First-principles data

The (001) surface of SrCa2SnTe4 (space group P2/m) (ending in half a plane of SrSn over 2 Te) was studied in r2SCAN+rVV10, where its empty surface states below conduction bottom equals 0.23 eV and its tensile surface stress averaged over directions equals 0.1 N/m.

Within r2SCAN, the (100) surface plane of Sr$_{2}$ScO$_{3}$F (space group P4/nmm) (Sr$_{2}$ScO$_{3}$F-terminated, with Sr$_{2}$ScO$_{3}$F beneath) is found to have an empty surface states below conduction bottom of 0.87 eV and a tensile surface stress averaged over directions of 0.9 N/m.